Compound  Space group  Theory  Result
DyRh3PtPb  R3m  r2SCAN  cell volume V (hexagonal axes, Z = 3) 318.1 Å³; volume per atom 17.67 Å³
HfTaNb2Ge2  I4mm  r2SCAN  unit-cell volume 211.9 Å³; number of formula units Z 2
LaCuZn11  C2/m  r2SCAN  conventional cell volume 402.5 Å³; number of atoms in the cell 26
CsGaCdCl₆  No. 149  PBEsol+D3(BJ)  cell volume V (Z = 1) 270.0 Å³; volume per atom 30.00 Å³